[MS2] β-CdTeO3 (Pnma): cell volume V = 1192 Å³, number of formula units Z = 16, volume per atom = 14.90 Å³
[PBE+D3(BJ)] ordered Hf₀.₅Zr₀.₅S₂ (No. 164): cell volume (6 atoms) = 130.6 Å³
[DFT-r2SCAN] Al₅CuMn₄ (No. 123): cell volume V (10 atoms) = 133.0 Å³
[EAM (force field)] CoNi₅ (No. 38): unit-cell volume (12 atoms) = 132.1 Å³
[Stillinger-Weber (force field)] CdHg3Se4 (P-43m): volume of the conventional unit cell = 224.3 Å³, number of atoms in the cell = 8
[DFT-r2SCAN] BiFeO₆SrTi (No. 146) (remark: not the ground state): unit-cell volume (hexagonal axes, 30 atoms) = 370.9 Å³
[DFT-HSE06] NaLi3(SO4)2 (C2/m): unit cell volume = 297.9 Å³, number of atoms in the cell = 28
[DFT-PBEsol] CdLa₆Y (No. 225): conventional cell volume (32 atoms) = 1013 Å³
[DFT-r2SCAN] Sc₅Si₂Te₂ (No. 64): unit cell volume (36 atoms) = 771.8 Å³
[LAK] Hf2FeIr (Fm-3m): volume of the conventional unit cell (16 atoms) = 275.9 Å³
[DFT-r2SCAN] Al₄NbTi (No. 216): cell volume = 377.9 Å³, number of atoms in the cell = 24
[DFT-r2SCAN] Fe₃Pt₇ (No. 12): cell volume = 583.2 Å³, number of formula units Z = 4